{"formula": "tetragonal Ba11Os4O24", "sg": "I41/a", "case": "189Os Mössbauer spectrum", "xc": "r2SCAN", "mean isomer shift δ (vs. ¹⁸⁹Ir source) [mm/s]": -1.46}